Computed values

rhombohedral Al3PtPd3Ge [R3] was studied in r2SCAN, where its stiffness coefficient c11 equals 258 GPa, its stiffness coefficient c12 equals 119 GPa, its stiffness coefficient c13 equals 128 GPa, its stiffness coefficient c33 equals 280 GPa, its stiffness coefficient c44 equals 69.2 GPa and its stiffness coefficient c14 equals 6.4 GPa.

Within r2SCAN+U, monoclinic Cr3AlCa6Si6O24 [C2/c] is found to have a m*h,∥c of 8.6 mₑ, an effective mass of holes normal to the (100) plane of 9.2 mₑ and a hole effective mass along the b axis of 14 mₑ.

rhombohedral SnCrSe3 [R-3] was studied in r2SCAN+rVV10, where its me* in the ab plane equals 0.50 mₑ and its effective mass of electrons along the crystallographic c axis equals 0.72 mₑ.

monoclinic LuNaAs2O7 [C2] was studied in r2SCAN, where its average QTAIM charge of Na equals 0.90 e, its average QTAIM charge of Lu equals 2.30 e, its average QTAIM charge of As equals 2.88 e and its average QTAIM charge of O equals -1.28 e.

monoclinic VIr2Te6 [C2/m] was studied in r2SCAN, where its compression modulus equals 73 GPa.

BaAg2VSeS3 [P1] was studied in r2SCAN, where its magnetization equals 0.060 T and its spin polarisation P(EF) equals 79 %.

The (001) surface of orthorhombic Rh5NbTi6 [Immm] was studied in r2SCAN, where its work function equals 4.37 eV.

Within EAM (force field), orthorhombic Au5PtCoFe [Pmm2] is found to have a V/N of 15.2 Å³/atom.